First-principles data

Sr4SiAs4 in I-42m, start: r²SCAN / derived from G₀W₀@r2SCAN / calculated absolute difference between the G0W0 band gap and 1.7 eV: 0.02 eV
CsK in Pm-3m, -3% biaxial strain in the (001) plane, other dimensions held / r2SCAN / mean NN distance: 4.934 Å / shortest Cs–neighbor distance in the first coordination shell: 4.934 Å / longest Cs bond length in the first coordination shell: 4.934 Å